- intermetallic TiFeIrGa (space group #216): r2SCAN shifted to the HSE06 gap direct contribution to the absorption coefficient at 589 nm 69 per μm, ideal solar cell efficiency for a 0.5 μm thick absorber with direct absorption only 28.1 %
- PtSiS (space group #198): r2SCAN shifted to the HSE06 gap direct contribution to the absorption coefficient at 589 nm 0.00 per μm, ideal solar cell efficiency for a 0.5 μm thick absorber with direct absorption only 15.6 %
- potassium copper rhodium chloride (K₂CuRhCl₆) (space group #225): r2SCAN shifted to the HSE06 gap direct contribution to the absorption coefficient at 589 nm 0.00 per μm, ideal solar cell efficiency for a 0.5 μm thick absorber with direct absorption only 8.9 %
- zinc beryllium chromium sulfide (ZnBeCr₄S₈) (space group #216): r2SCAN shifted to the HSE06 gap direct contribution to the absorption coefficient at 589 nm 0.00 per μm, ideal solar cell efficiency for a 0.5 μm thick absorber with direct absorption only 11.5 %